First-principles data

Cd5ZnSe3Te3 (P3m1) / PET-MAD-S 1.6 (machine-learned potential) / bulk elastic modulus 43 GPa
Si3P3H (Pnma) / r²SCAN (remark: without LO-TO splitting) / maximum zone-center phonon frequency (no LO-TO splitting) 2241 cm^-1
Fe68Si20B12 metallic glass (at.%) / r²SCAN (remark: a learned potential made the glass; some cells are partly ordered) / density ρ 6.75 g/cm^3
TaCrNiB2 (Imm2) / r²SCAN / modulus of rigidity 191 GPa / Young modulus 465 GPa
Hf3Rh2Au3 (P-62m) / r²SCAN / lightness (L*) 74 / a* 8 / b* value 2 / C* 8
La2TiRh3Ge4 (P-4m2) / r²SCAN / ωp 3.57 eV / rms Fermi velocity ⟨v_F²⟩^(1/2) 3.66 ×10⁵ m/s / product of electrical resistivity ρ and carrier mean free path λ 15.8 ×10⁻¹⁶ Ω m² / ħω_p,min 1.98 eV / ωp,max 4.14 eV / resistivity–mean free path product along the best axis 12.3 ×10⁻¹⁶ Ω m²
Fe7Ir (P4/mmm) / PET-OMat-S (machine-learned potential) / ΔHf -0.02 eV atom⁻¹
Fe2Rh3Al (Cmmm) / r²SCAN / imaginary part of the interband dielectric function at 0.5 eV 33 / imaginary part of the interband dielectric function at 0.75 eV 20 / imaginary part of the interband dielectric function at 1 eV 19 / imaginary part of the interband dielectric function at 1.25 eV 27 / imaginary part of the interband dielectric function at 1.5 eV 29 / imaginary part of the interband dielectric function at 2 eV 26
Hf2MnPt9 (P4/mmm), spins alternating (110) planes / mBEEF (remark: doubtful: it includes the strain energy of another functional's geometry) / energy referenced to the solution from a ferromagnetic initial guess 52.83 meV per Mn atom
amorphous InGaZnO4, S on O's site, mean over sites / HSE (remark: this method missed its lab check; a learned potential made the glass; only 2 of 6 sites gave a value) / vertical charge transition level above the VBM, charge 0 to +1 0.08 eV / vertical charge transition level below the CBM, charge 0 to +1 2.70 eV
C7H14N4O3 (P-1) / r2SCAN+rVV10 / N 2p PDOS per atom integrated over occupied states 4.0 / mean energy of the filled nitrogen 2p states measured from the valence band edge -4.64 eV
LiZnBO3 (P-1) / r²SCAN / elastic stiffness C45 -3.2 GPa / elastic stiffness C46 -6.0 GPa / elastic stiffness C56 10.5 GPa
AgCuTiSe3 (P21/m) / r²SCAN / electric field gradient Vzz at Ag 8.63 ×10²¹ V/m² / electric field gradient asymmetry η at the silver nucleus 0.17 / electric field gradient Vzz at Cu 0.81 ×10²¹ V/m² / electric field gradient asymmetry η at the copper nucleus 0.43 / Cu NQCC (absolute value) 4.29 MHz / highest ν_NQR(Cu) 2.21 MHz
Ba7Sn(BO3)6 (R-3) / r²SCAN / electron effective mass mn* (density of states) 0.69 m_e / effective density of states for electrons at T = 300 K 1.5e+19 cm⁻³ / E_CB2 − E_CB1 1.35 eV / mh 16 m_e / valence-band density-of-states effective mass 18 m_e / effective density of states at the valence band edge at 300 K 1.9e+21 cm⁻³
bismuth thiophosphate (Ibca), on the r2SCAN+rVV10 structure / DD-r2SCANH with spin-orbit coupling / calculated lowest direct bandgap 2.08 eV
Ga3AsTe3 (Pmn21) / r2SCAN+rVV10 / mean Bader charge on gallium atoms 0.70 e / mean Bader charge on arsenic atoms -0.73 e / mean Bader charge on tellurium atoms -0.46 e